K$_2$PaF$_7$ (C2/c, #15) / r²SCAN / unit-cell volume (Z = 4): 610.4 Å³
SrTi2O5 (Pmmn) / r²SCAN / unit-cell volume: 219.2 Å³ / number of formula units Z: 2
Rb$_2$NiCl$_5$ (I4mm, #107) / PBEsol / unit-cell volume (Z = 2): 453.9 Å³
Bi$_2$SF$_4$ (Cm, #8) / r²SCAN+D4 / unit-cell volume: 242.6 Å³ / number of atoms in the cell: 14
Mn$_2$HTe (P2$_1$, #4) / r²SCAN / unit-cell volume: 151.4 Å³ / number of atoms in the cell: 8 / volume per atom: 18.93 Å³
ZrNb$_2$MoS$_8$ (Pmm2, #25) / rVV10 / unit-cell volume: 245.0 Å³ / number of formula units Z: 1
Mg$_3$Sc$_3$Au$_2$ (P$\bar{6}$2m, #189) / optB88-vdW / unit-cell volume: 171.5 Å³ / number of formula units Z: 1
Cs$_4$AuCl$_3$ (Cmmm, #65) / r²SCAN+rVV10 / unit-cell volume (Z = 2): 679.0 Å³
Eu$_2$Cu$_5$Al$_5$ (Pmmm, #47) / r²SCAN / unit-cell volume: 201.5 Å³ / number of atoms in the cell: 12
PbSnO$_2$ (Cmc2$_1$, #36) / LDA / unit-cell volume: 271.8 Å³ / number of formula units Z: 4 / volume per atom: 16.99 Å³
CoNi3Si8 (Pmmm) / RPBE / unit-cell volume: 162.3 Å³ / number of atoms in the cell: 12
Tl$_2$In$_3$Br$_5$ (C2/m, #12) / r²SCAN+rVV10 / unit-cell volume: 709.4 Å³ / number of formula units Z: 2 / volume per atom: 35.47 Å³
HfW3C2N2 (Pmm2) / PET-OMat-S (machine-learned potential) / unit-cell volume: 87.86 Å³ / number of atoms in the cell: 8
CsLuCdTe3 (Cmcm) / r²SCAN / unit-cell volume (24 atoms): 903.0 Å³
CdZn2Sb2 (P-3m1) / CHGNet 0.3.0 (machine-learned potential) / unit-cell volume: 126.6 Å³ / number of atoms in the cell: 5 / volume per atom: 25.31 Å³
ε-Fe / EAM (force field) / unit-cell volume: 23.42 Å³ / number of atoms in the cell: 2